With PET-MAD-S 1.6 (machine-learned potential), we obtain for orthorhombic AlInCuZr (Pmmm) a lowest zone-center optical phonon frequency (negative if imaginary) of 91.08 cm-1.

Calculations on Ba2IrPtO6 (Fm-3m) with PBEsol yield a heat of formation of -1.48 eV/atom.